formula	symmetry	theory	result
intermetallic Zr3Co6Ga2	Im-3m	r2SCAN+SOC	orbital moment μ_L of Zr for spins parallel to the a axis -0.004 μ_B; orbital moment μ_L of Co for spins parallel to the a axis 0.066 μ_B
actinium chromium oxide AcCrO3	Pm-3m	r2SCAN+SOC	orbital moment μ_L of Cr for spins parallel to the a axis -0.021 μ_B
lithium aluminum chromium sulfide LiAlCr4S8	F-43m	r2SCAN+SOC	orbital moment μ_L of Cr for spins parallel to the a axis -0.017 μ_B
zinc cobalt oxide ZnCoO3	P-1	r2SCAN+SOC	μ_orb of Co (spins ∥ [0.73 1 −0.98]) -0.005 μ_B; μ_orb of Co (spins ∥ [1 −0.45 0.26]) 0.041 μ_B
intermetallic TiTa4Fe5	P4/mmm	r2SCAN+SOC	titanium orbital moment m_orb for S ∥ c -0.008 μ_B
intermetallic CaNi4Ag	F-43m	r2SCAN+SOC	orbital moment μ_L of Ni for spins parallel to the a axis 0.046 μ_B
intermetallic NbMnRuSn	F-43m	r2SCAN+SOC	orbital moment μ_L of Ru for spins parallel to the a axis -0.002 μ_B
intermetallic Mn14FeCo	P4/mmm	r2SCAN+SOC	cobalt orbital moment m_orb for S ∥ c 0.053 μ_B; orbital magnetic moment of cobalt with spins along [110] 0.048 μ_B
intermetallic MoFe2Ni	I-4m2	r2SCAN+SOC	nickel orbital moment m_orb for S ∥ c -0.002 μ_B; orbital moment μ_L of Ni for spins parallel to the a axis 0.008 μ_B
magnesium indium vanadium fluoride MgIn2VF6	Fm-3m	r2SCAN+SOC	orbital moment μ_L of V for spins parallel to the a axis -0.025 μ_B
Sc2Co2Sn	Cmmm	r2SCAN+SOC	μ_orb of Sc (spins ∥ b) -0.005 μ_B; μ_orb of Co (spins ∥ b) 0.057 μ_B; cobalt orbital moment m_orb for S ∥ c 0.053 μ_B
intermetallic W2FeIr9	P4/mmm	r2SCAN+SOC	orbital moment μ_L of W for spins parallel to the a axis 0.001 μ_B; tungsten orbital moment m_orb for S ∥ c -0.006 μ_B
hafnium cobalt silicide Hf2CoSi2	P4/mbm	r2SCAN+SOC	cobalt orbital moment m_orb for S ∥ c 0.046 μ_B; orbital moment μ_L of Co for spins parallel to the a axis 0.064 μ_B
SrVCoAs2	I-4m2	r2SCAN+SOC	vanadium orbital moment m_orb for S ∥ c -0.013 μ_B; cobalt orbital moment m_orb for S ∥ c 0.069 μ_B; orbital moment μ_L of V for spins parallel to the a axis -0.033 μ_B; orbital moment μ_L of Co for spins parallel to the a axis 0.096 μ_B
thallium lead vanadium chloride TlPbVCl6	P312	r2SCAN+SOC	vanadium orbital moment m_orb for S ∥ c -0.028 μ_B; orbital magnetic moment of vanadium with spins along [1 −1 0] -0.040 μ_B
francium manganese bromide Fr2MnBr5	I4mm	r2SCAN+SOC	manganese orbital moment m_orb for S ∥ c 0.032 μ_B
Co8NiSi4B2	I-42m	r2SCAN+SOC	cobalt orbital moment m_orb for S ∥ c 0.021 μ_B
lithium silver chromium chloride Li4AgCrCl8	Cmmm	r2SCAN+SOC	orbital moment μ_L of Cr for spins parallel to the a axis -0.017 μ_B
ordered Zr0.5Ti0.5Ta	F-43m	r2SCAN+SOC	orbital moment μ_L of Ti for spins parallel to the a axis -0.059 μ_B
intermetallic ScFeCo4	F-43m	r2SCAN+SOC	orbital moment μ_L of Sc for spins parallel to the a axis -0.016 μ_B; orbital moment μ_L of Fe for spins parallel to the a axis 0.075 μ_B; orbital moment μ_L of Co for spins parallel to the a axis 0.087 μ_B
manganese iron rhodium arsenide Mn3Fe2RhAs3	Amm2	r2SCAN+SOC	rhodium orbital moment m_orb for S ∥ c -0.010 μ_B
rubidium potassium manganese fluoride Rb2KMnF6	I4/m	r2SCAN+SOC	manganese orbital moment m_orb for S ∥ c -0.027 μ_B
Zr2Fe2Co15	R-3m	r2SCAN+SOC	orbital moment μ_L of Zr for spins parallel to the a axis -0.020 μ_B
CoZn	P4/nmm	r2SCAN+SOC	cobalt orbital moment m_orb for S ∥ c 0.069 μ_B; orbital moment μ_L of Co for spins parallel to the a axis 0.075 μ_B